First-principles data

* ordered CdSiAs1.5P0.5 (space group C2), free holes: HSE06 + spin-orbit coupling thermoelectric power at 600 K and a carrier density of 1e+18 cm⁻³ 540 uV/K, thermoelectric power at 600 K and a carrier density of 1e+19 cm⁻³ 351 uV/K, thermoelectric power at 600 K and a carrier density of 1e+20 cm⁻³ 203 uV/K, thermoelectric power at 600 K and a carrier density of 1e+21 cm⁻³ 107 uV/K